Simulation summary

Task: estimate the GFN1-xTB (tight binding) result for Pd6Se [R-3m].
Answer: unit cell volume (hexagonal axes) 329.4 Å³ and number of formula units Z 3

Task: estimate the PBE+U result for ZnGeCrO₄ [Pnma, #62].
Answer: unit cell volume (28 atoms) 340.2 Å³ and volume per atom 12.15 Å³

Task: estimate the MACE-MPA-0 (machine-learned potential) result for ordered Sn₀.₂₅Ge₀.₇₅O₂ [Pmmm, #47].
Answer: unit cell volume 125.8 Å³, number of atoms in the cell 12 and volume per atom 10.48 Å³

Q: What does DFT-r2SCAN give for Ir₃ScSi₇ [R3̄c, #167]?
A: The unit cell volume (hexagonal axes, Z = 6) is 974.8 Å³.

Task: estimate the r2SCAN+U result for FeCuLi₅Cl₈ [Immm, #71].
Answer: unit cell volume (30 atoms) 526.5 Å³

Q: What does DFT-r2SCAN give for BaCu2P4 [I4/mmm]?
A: The unit cell volume is 265.4 Å³, the number of atoms in the cell is 14 and the volume per atom is 18.96 Å³.

Q: What does DFT-PBEsol give for Ag₂Ba₂AsSb [P6̄m2, #187]?
A: The unit cell volume is 171.5 Å³, the number of atoms in the cell is 6 and the volume per atom is 28.58 Å³.

Q: What does r2SCAN+U+rVV10 give for TiCl₃ [C2/m, #12]?
A: The unit cell volume is 387.4 Å³ and the number of formula units Z is 4.

Task: estimate the DFT-HSE06 result for MgBaC₂O₆ [R3̄, #148].
Answer: unit cell volume (hexagonal axes, Z = 3) 370.1 Å³ and volume per atom 12.34 Å³

Q: What does DFT-PBEsol give for ZrYBa₂O₆ [C2/m, #12]?
A: The unit cell volume is 310.2 Å³, the number of formula units Z is 2 and the volume per atom is 15.51 Å³.

Q: What does DFT-r2SCAN give for ZrMg₂O₃ [P4̄m2, #115]?
A: The unit cell volume (72 atoms) is 772.6 Å³.

Task: estimate the PET-OMat-S (machine-learned potential) result for PtNiGeSi [Pmn21].
Answer: unit cell volume (8 atoms) 116.9 Å³